{"formula": "Ga2AlN2P", "sg": "P3m1", "case": "at 10 GPa", "xc": "DFT (r2SCAN)", "length of lattice vector a [angstrom]": 3.285, "lattice parameter c [angstrom]": 8.316, "mass per unit volume [g cm⁻³]": 4.815, "average nearest-neighbour interatomic distance [angstrom]": 1.983, "shortest center-to-vertex distance in the Ga coordination polyhedron [angstrom]": 1.925, "maximum distance from Ga to its first-shell neighbors [angstrom]": 1.978}